Simulation summary

Calculations on GaCoRuGe (#216) with OFR2 yield a cell volume of 201.8 Å³ and a number of formula units Z of 4.
Calculations on NbWC₂ (#160) with TM yield a cell volume (hexagonal axes) of 129.9 Å³, a number of formula units Z of 3 and a volume per atom of 10.82 Å³.
Calculations on CuSiO3 (Pmma) with rev-vdW-DF2 (remark: not the ground state) yield a cell volume V (10 atoms) of 116.2 Å³ and a volume per atom of 11.62 Å³.
Calculations on ZnBa₂Si₂ (#12) with DFT-r2SCAN yield a cell volume V of 569.2 Å³ and a number of atoms in the cell of 20.